Calculated properties

Calculations on KLiSe [P4/nmm] (carriers: electrons) with PBEsol, with HSE06's band energies yield an electrons' density-of-states mass on HSE06's bands of 0.29 mₑ.